DFT results

When the palladium gallium germanide Pd8Ga2Ge (space group No. 71) is calculated with DFT-r2SCAN, the volume of the conventional unit cell (Z = 2) is 330.3 Å³.
When BaCd(SeO3)2 (space group No. 62) is calculated with DFT-r2SCAN, the volume of the conventional unit cell (Z = 4) is 648.0 Å³.
We ran DFT-PBE on the lithium manganese niobium oxide LiMnNbO4 (space group No. 95) and found that its volume of the conventional unit cell (28 atoms) is 329.3 Å³.
When the yttrium nickel selenide Y5NiSe4 (space group No. 87) is calculated with DFT-PBEsol, the volume of the conventional unit cell (Z = 2) is 456.0 Å³.
We ran DFT-r2SCAN on sodium plumbate (Na2PbO3) (space group No. 12) and found that its volume of the conventional unit cell is 312.0 Å³, its number of atoms in the cell is 24 and its volume per atom is 13.00 Å³.
When MnF4 (space group C2/c) is calculated with r2SCAN+U+rVV10, the volume of the conventional unit cell is 914.4 Å³ and the number of formula units Z is 16.
When 2H-tungsten disulfide is calculated with rev-vdW-DF2, the volume of the conventional unit cell is 107.9 Å³, the number of formula units Z is 2 and the volume per atom is 17.98 Å³.
When tantalum diselenide (TaSe2) (space group No. 42) is calculated with optB88-vdW, the volume of the conventional unit cell is 278.4 Å³ and the number of formula units Z is 4.
We ran r2SCAN+rVV10 on NaOH·4H2O (space group No. 44) and found that its volume of the conventional unit cell is 265.2 Å³ and its number of formula units Z is 2.
When CsCuAlF6 (space group C2) is calculated with DFT-r2SCAN, the volume of the conventional unit cell (18 atoms) is 302.3 Å³.
We ran DFT-PBEsol on the magnesium osmium nitride Mg4OsN4 (space group No. 215) and found that its volume of the conventional unit cell is 111.6 Å³ and its number of formula units Z is 1.
When Ca2Zn5O7 (space group R3m) is calculated with DFT-r2SCAN, the volume of the conventional unit cell (hexagonal axes, 42 atoms) is 556.9 Å³.
When the beryllium manganese vanadium oxide Be2MnV2O6 (space group No. 58) is calculated with PBE+U, the volume of the conventional unit cell (Z = 2) is 219.1 Å³.
We ran MS-PBEl on the aluminum tin oxide AlSnO3 (space group No. 162) and found that its volume of the conventional unit cell (Z = 2) is 141.4 Å³.
We ran SCAN+rVV10 on intermetallic Zr2Ti2Ru (space group No. 166) and found that its volume of the conventional unit cell (hexagonal axes, 15 atoms) is 273.7 Å³ and its volume per atom is 18.25 Å³.
We ran MACE-MPA-0+D3(BJ) (machine-learned potential) on Hf2ZrSiO8 (space group No. 119) and found that its volume of the conventional unit cell (Z = 2) is 291.5 Å³ and its volume per atom is 12.14 Å³.